DFT results

Q: What does r²SCAN give for Mg3(OH)2F4 (Pnnm)?
A: The electrons per atom (filled shells, O 2p) is 5.3, the band centre from the valence band top (filled shells, O 2p) is -1.44 eV, the electrons per atom (filled shells, H 1s) is 0.3, the band centre from the valence band top (filled shells, H 1s) is -4.50 eV, the electrons per atom (filled shells, F 2p) is 5.8 and the band centre from the valence band top (filled shells, F 2p) is -2.71 eV.

Q: What does r²SCAN give for Ni7GaP2 (nickel gallium phosphide) (I4/mmm, no. 139)?
A: The electrons per atom (filled shells, Ni 3d) is 8.9, the band centre from the Fermi level (filled shells, Ni 3d) is -2.31 eV, the electrons per atom (filled shells, Ga 4s) is 1.3, the band centre from the Fermi level (filled shells, Ga 4s) is -7.77 eV, the electrons per atom (filled shells, Ga 4p) is 2.6 and the band centre from the Fermi level (filled shells, Ga 4p) is -4.18 eV.

Task: estimate the r²SCAN result for KTlH2Cl4 (I422).
Answer: electrons per atom (filled shells, K 3p) 6.0, band centre from the valence band top (filled shells, K 3p) -12.17 eV, electrons per atom (filled shells, Tl 6s) 2.0, band centre from the valence band top (filled shells, Tl 6s) -3.00 eV, electrons per atom (filled shells, Tl 6p) 0.7 and electrons per atom (filled shells, H 1s) 0.5

Q: What does r2SCAN+rVV10 give for C16H10AgClN4O6 (P-1, no. 2)?
A: The electrons per atom (filled shells, Ag 4d) is 9.9, the band centre from the valence band top (filled shells, Ag 4d) is -1.27 eV, the electrons per atom (filled shells, C 2p) is 2.6, the band centre from the valence band top (filled shells, C 2p) is -4.84 eV, the electrons per atom (filled shells, O 2p) is 4.6 and the band centre from the valence band top (filled shells, O 2p) is -3.85 eV.

Q: What does r²SCAN give for La2Ga2Ge (lanthanum gallium germanide) (Cmcm, no. 63)?
A: The electrons per atom (filled shells, La 5d) is 2.1, the band centre from the Fermi level (filled shells, La 5d) is -1.76 eV, the electrons per atom (filled shells, La 4f) is 0.1, the band centre from the Fermi level (filled shells, La 4f) is -1.48 eV, the electrons per atom (filled shells, Ga 4s) is 1.0 and the band centre from the Fermi level (filled shells, Ga 4s) is -6.60 eV.

Q: What does r²SCAN give for BaAuGe (barium gold germanide) (P2_13, no. 198)?
A: The electrons per atom (filled shells, Ge 4p) is 3.6 and the band centre from the Fermi level (filled shells, Ge 4p) is -2.43 eV.

Task: estimate the r2SCAN+rVV10 result for C12H30N2O14 (P-1).
Answer: electrons per atom (filled shells, C 2p) 2.8, band centre from the valence band top (filled shells, C 2p) -4.99 eV, electrons per atom (filled shells, H 1s) 0.7, band centre from the valence band top (filled shells, H 1s) -5.19 eV, electrons per atom (filled shells, O 2p) 4.5 and band centre from the valence band top (filled shells, O 2p) -3.76 eV

Task: estimate the r²SCAN result for EuPtGe (europium platinum germanide) (P2_13, no. 198).
Answer: electrons per atom (filled shells, Eu 5d) 1.5, band centre from the Fermi level (filled shells, Eu 5d) -2.95 eV, electrons per atom (filled shells, Eu 4f) 6.8, band centre from the Fermi level (filled shells, Eu 4f) -0.27 eV, electrons per atom (filled shells, Pt 5d) 9.0 and band centre from the Fermi level (filled shells, Pt 5d) -3.69 eV